Mg5AsP7 [Cm]; r2SCAN meta-GGA; maximum phonon frequency at Γ (simulation cell) 506.2 cm⁻¹